Computed values

Formula & Space group & Case & Method & Remark & Electron band mass [m_0] \\
\hline
Pt2CdK2O6 & C2/m & - & DFT (r2SCAN) & - & 1.90 \\
TlCu2NbS4 & Ama2 & - & DFT (r2SCAN) & - & 1.40 \\
thiourea (CH4N2S) & Pnma & at a pressure of 4 GPa & HSE06+D3 & - & 1.23 \\
LiYC2O6 & C2/c & - & DFT (r2SCAN) & - & 2.00 \\
C4H8ClN5 & P-1 & - & r2SCAN+rVV10 & - & 2.80 \\
CuBaO4 & P-1 & - & LDA+U & doubtful & 2.71 \\
Pb2HgF6 & Immm & - & DFT (r2SCAN) & - & 1.30 \\
RbCsSiTeSe2 & C2/m & - & r2SCAN+rVV10 & - & 1.00 \\
Sr3MnN3 & Cmcm & - & DFT (r2SCAN) & - & 1.00 \\
Cu3(TeO3)Cl3 & P-1 & - & DFT (r2SCAN) & - & 9.20 \\
MnZn3O4 & Pmn21 & - & r2SCAN+U & - & 0.17 \\
LiSrP & P63/mmc & - & DFT (r2SCAN) & - & 0.49 \\
Zn4Mg2S3Te3 & P3m1 & - & DFT (PBEsol) & - & 0.15 \\
Cs3Bi2ScS6 & C2/m & - & r2SCAN+rVV10 & - & 0.57 \\
C10H4S4 & C2221 & - & r2SCAN+rVV10 & - & 8.10 \\
thortveitite (Sc2Si2O7) & C2/m & at 3 GPa & DFT (r2SCAN) & - & 1.94 \\
CuYCaTe2Se & Cmcm & - & r2SCAN+rVV10 & - & 0.59 \\
GaGe3Cl7 & C2/m & - & r2SCAN+rVV10 & - & 0.64 \\
C7H7NO2S4 & P21/c & - & HSE06+D3 & - & 2.92 \\
Sn4MnSe5 & I4 & - & r2SCAN+rVV10 & - & 0.24 \\
InRuI6 & C2 & - & r2SCAN+rVV10 & - & 3.40 \\
Li2RaPbSe4 & I-42m & - & hybrid DFT (HSE06) & - & 0.43 \\
TlAg2CsCl4 & P2/m & - & DFT (r2SCAN) & - & 0.52 \\
Tl4Dy3ErS8 & R-3m & - & r2SCAN+rVV10 & - & 0.98 \\
Al2CdZn3P2N8 & P1 & - & DFT (r2SCAN) & - & 0.33 \\
ErHo2Rb3Te6 & C2/m & - & r2SCAN+rVV10 & - & 0.47 \\
VHfSc2O6 & R3 & - & r2SCAN+U & - & 5.70 \\
Nb2Co2O7 & C2/m & - & r2SCAN+U & - & 2.30 \\
NdBO3 & P-1 & - & DFT (r2SCAN) & - & 2.80 \\
Li4CaP2 & R-3m & - & DFT (PBEsol) & - & 0.42 \\
C16H4N4Cl4 & P-1 & - & r2SCAN+rVV10 & - & 4.10 \\
Sn2OF2 & C2/m & - & r2SCAN+rVV10 & - & 0.73 \\